crystal, symmetry, functional, shifted height of the branch point above the conduction-band bottom [eV]
Ga4SiO8, C2/m, derived from HSE06 and from an estimate of the branch point (r2SCAN), -0.984